r²SCAN run on rhombohedral BiHfTe (R-3m) finished: near-Fermi-level density of states (DOS, window half-width ≈ 0.2 eV) = 0.414 states/eV per atom
LDA run on monoclinic NbZrSe4 (P2/m) finished: near-Fermi-level density of states (DOS, window half-width ≈ 0.2 eV) = 0.450 states/eV per atom
r²SCAN run on Sc2PtPdGa4 (Amm2), (010) surface, 8.4 Å film finished: near-Fermi-level density of states (DOS, window half-width ≈ 0.2 eV) = 0.462 states/eV per atom
HSE12 run on LaCuTe (P-6m2) finished: near-Fermi-level density of states (DOS, window half-width ≈ 0.2 eV) = 0.096 states/eV per atom
MS1 run on Ti3Ni2Ga3 (P-62m) finished: near-Fermi-level density of states (DOS, window half-width ≈ 0.2 eV) = 0.669 states/eV per atom
GGA-PBEsol run on cubic LaP2 (Fm-3m) finished: near-Fermi-level density of states (DOS, window half-width ≈ 0.2 eV) = 0.985 states/eV per atom, mean magnitude of the group velocity on the Fermi surface = 5.544 10⁵ m/s
SCAN run on AlB2-type NbB2 (P6/mmm), +4.5% shear strain between [1-100] and [11-20] finished: near-Fermi-level density of states (DOS, window half-width ≈ 0.2 eV) = 0.330 states/eV per atom, mean magnitude of the group velocity on the Fermi surface = 8.364 10⁵ m/s
r²SCAN run on tetragonal Cr7V (I4/mmm), at 2 GPa finished: near-Fermi-level density of states (DOS, window half-width ≈ 0.2 eV) = 0.535 states/eV per atom
r²SCAN run on tetragonal Ni2SrSiGe (I4mm) finished: near-Fermi-level density of states (DOS, window half-width ≈ 0.2 eV) = 0.563 states/eV per atom
HSE run on hexagonal Sc2PBi (P63/mmc), at 1 GPa finished: near-Fermi-level density of states (DOS, window half-width ≈ 0.2 eV) = 0.273 states/eV per atom
AM05 run on orthorhombic In3ZrHf2 (Cmmm) finished: near-Fermi-level density of states (DOS, window half-width ≈ 0.2 eV) = 0.668 states/eV per atom
rMS-RPBEl run on La3Co2Ga3 (C2/m) finished: near-Fermi-level density of states (DOS, window half-width ≈ 0.2 eV) = 0.555 states/eV per atom